orthorhombic La3RuSb (space group No. 62) was studied in r²SCAN+rVV10, where its D(EF) equals 0.62 per eV per atom.
Within r2SCAN, monoclinic Ca2AuGe2 (space group No. 12) is found to have a D(EF) of 0.29 per eV per atom.
monoclinic Ca2CoSn2 (space group No. 12) was studied in r2SCAN, where its D(EF) equals 0.45 per eV per atom.
tetragonal Sr2TiRuO6 (space group No. 123) was studied in r2SCAN, where its D(EF) equals 0.12 per eV per atom.
Within r2SCAN, rhombohedral Ti2Mn3Co (space group No. 166) is found to have a D(EF) of 0.72 per eV per atom.
Within r2SCAN, TmRhSn (space group P-62m) is found to have a D(EF) of 0.53 per eV per atom.
cubic Y4RuAg (space group No. 216) was studied in r2SCAN, where its D(EF) equals 1.26 per eV per atom.
Within r2SCAN, cubic FeCoGaSi (space group No. 216) is found to have a D(EF) of 0.21 per eV per atom.
Within r2SCAN, Pt2GaBi (space group P21/m) is found to have a D(EF) of 0.42 per eV per atom.
tetragonal La2Cu4Zn3Ga (space group No. 115) was studied in r2SCAN, where its D(EF) equals 0.59 per eV per atom.
trigonal FeCu3Al6 (space group No. 156) was studied in r2SCAN, where its D(EF) equals 0.25 per eV per atom.
Within r2SCAN, tetragonal Mg4HfPd5 (space group No. 123) is found to have a D(EF) of 0.45 per eV per atom.
orthorhombic Ta3W13 (space group No. 38) was studied in r2SCAN, where its D(EF) equals 0.34 per eV per atom.
Within r2SCAN, orthorhombic CaAlGe (space group No. 62) is found to have a D(EF) of 0.31 per eV per atom.
Within r2SCAN, BaPt2GeSb (space group P21/m) is found to have a D(EF) of 0.44 per eV per atom.
rhombohedral Ti3Nb3Au2 (space group No. 155) was studied in r2SCAN, where its D(EF) equals 0.54 per eV per atom.
orthorhombic ordered Ba0.5Sr0.5Pt5 (space group No. 47) was studied in r2SCAN, where its D(EF) equals 0.52 per eV per atom.
monoclinic ZrNb4 (space group No. 12) was studied in r2SCAN, where its D(EF) equals 1.49 per eV per atom.
Within r2SCAN, monoclinic Ti2RhSi2 (space group No. 12) is found to have a D(EF) of 0.67 per eV per atom.
Within r2SCAN, orthorhombic Sc4MgGe4 (space group No. 62) is found to have a D(EF) of 0.54 per eV per atom.
tetragonal Sr2Rh4GaAs3 (space group No. 115) was studied in r2SCAN, where its D(EF) equals 0.49 per eV per atom.
monoclinic Sr3Au4In7 (space group No. 12) was studied in r2SCAN, where its D(EF) equals 0.41 per eV per atom.
orthorhombic ZnGa4 (space group No. 69) was studied in r2SCAN, where its D(EF) equals 0.37 per eV per atom.
Within r2SCAN, hexagonal YAu2Al3 (space group No. 191) is found to have a D(EF) of 0.25 per eV per atom.
tetragonal ordered Hf2Ge0.5Si0.5 (space group No. 97) was studied in r2SCAN, where its D(EF) equals 0.38 per eV per atom.
tetragonal Ba4SnBi4 (space group No. 137) was studied in r²SCAN+rVV10, where its D(EF) equals 0.080 per eV per atom.
rhombohedral Y8CTe4S3 (space group No. 166) was studied in r2SCAN, where its D(EF) equals 0.34 per eV per atom.
Within r²SCAN+rVV10, monoclinic ordered La3AsTe0.5Se1.5 (space group No. 12) is found to have a D(EF) of 0.42 per eV per atom.
Within r2SCAN, hexagonal KPt5 (space group No. 191) is found to have a D(EF) of 0.79 per eV per atom.
orthorhombic Zr3NiIr2Ga2Al (space group No. 38) was studied in r2SCAN, where its D(EF) equals 0.42 per eV per atom.
Within r2SCAN, rhombohedral Y3Rh4Sn (space group No. 166) is found to have a D(EF) of 0.72 per eV per atom.
Sc3AuGe3 (space group C2/m) was studied in r2SCAN, where its D(EF) equals 0.45 per eV per atom.